Simulation summary

Formula  Symmetry  Theory  Cell volume V (6 atoms) [Å³]
tetragonal Ge2 V1  I4/mmm  LDA  83.70